DFT results

Q: What does r²SCAN give for the (0 1 0) surface plane of y-yttrium disilicate (outermost layer a half layer of Y, subsurface 2 O)?
A: The E_SS − E_V (filled surface states) is 0.30 eV, the surface LUMO depth below the bulk conduction band minimum is 0.83 eV and the average surface stress (f_xx + f_yy)/2 (positive in tension) is -0.8 N/m.

Task: estimate the r²SCAN result for the (0 0 1) surface plane of BaSnAs2O8 (C2/m, #12) (outermost layer a half layer of Ba, subsurface O).
Answer: E_SS − E_V (filled surface states) 0.11 eV and average surface stress (f_xx + f_yy)/2 (positive in tension) -0.5 N/m

Q: What does r²SCAN give for the (10-10) surface plane of CaAs2O6 (P-31m, #162) (outermost layer 2 O, subsurface As)?
A: The E_SS − E_V (filled surface states) is 0.59 eV and the average surface stress (f_xx + f_yy)/2 (positive in tension) is 1.6 N/m.

Q: What does r²SCAN give for the (1 1 -1) surface plane of lanthanum scandium borate (C2/c, #15) (outermost layer 3 O, subsurface ScO)?
A: The E_SS − E_V (filled surface states) is 0.48 eV, the surface LUMO depth below the bulk conduction band minimum is 0.11 eV and the average surface stress (f_xx + f_yy)/2 (positive in tension) is 1.3 N/m.

Q: What does r2SCAN+rVV10 give for the (0 1 0) surface plane of Ba2Sb3 (P2_1/c, #14) (outermost layer Sb, subsurface Sb (out of BaSb), Ba (out of BaSb) and Sb)?
A: The E_SS − E_V (filled surface states) is 0.28 eV and the average surface stress (f_xx + f_yy)/2 (positive in tension) is 0.8 N/m.

Q: What does r²SCAN give for the (0 0 1) surface plane of La3NS3 (Pnma, #62) (outermost layer a half layer of S, subsurface S)?
A: The E_SS − E_V (filled surface states) is 0.29 eV and the average surface stress (f_xx + f_yy)/2 (positive in tension) is -0.3 N/m.

Q: What does r²SCAN give for the (11-20) surface of Sr6CaZr(BO3)6 (R-3) (ending in O over half a plane of Sr and Sr)?
A: The E_SS − E_V (filled surface states) is 0.42 eV and the average surface stress (f_xx + f_yy)/2 (positive in tension) is 0.4 N/m.

Q: What does r²SCAN give for the (0 0 1) surface plane of gallium phosphate (C222_1, #20) (outermost layer a half layer of Ga, subsurface O)?
A: The E_SS − E_V (filled surface states) is 0.66 eV, the surface LUMO depth below the bulk conduction band minimum is 0.50 eV and the average surface stress (f_xx + f_yy)/2 (positive in tension) is -1.0 N/m.

Q: What does r²SCAN give for the (1 1 0) surface plane of NbCaO4 (P-1, #2) (outermost layer O, subsurface O and CaNb)?
A: The E_SS − E_V (filled surface states) is 0.26 eV and the average surface stress (f_xx + f_yy)/2 (positive in tension) is 1.0 N/m.

Q: What does r2SCAN+U give for the (0001) surface of BiCoSeO6 (P-31c) (ending in half a plane of Bi over 3 O)?
A: The E_SS − E_V (filled surface states) is 0.11 eV and the average surface stress (f_xx + f_yy)/2 (positive in tension) is -0.1 N/m.

Q: What does r²SCAN give for the (010) surface of AlF3 (Cmcm) (ending in half a plane of Al over F)?
A: The E_SS − E_V (filled surface states) is 1.11 eV and the average surface stress (f_xx + f_yy)/2 (positive in tension) is 0.4 N/m.

Q: What does r²SCAN give for the (1 0 2) surface plane of chalcopyrite AlGaN2 (outermost layer AlGaN2, subsurface AlGaN2)?
A: The E_SS − E_V (filled surface states) is 0.36 eV, the surface LUMO depth below the bulk conduction band minimum is 0.36 eV and the average surface stress (f_xx + f_yy)/2 (positive in tension) is -0.8 N/m.